Calculated properties

* Pd4Au5Zn [P4/mmm, #123]: r2SCAN ω_p 5.93 eV, square root of the mean-square Fermi velocity 7.27 ×10⁵ m/s, electrical resistivity times electron MFP 11.4 ×10⁻¹⁶ Ω m², minimum plasma frequency 5.64 eV, plasma frequency along the direction where it is highest 6.08 eV, ρ × λ (best axis) 10.2 ×10⁻¹⁶ Ω m²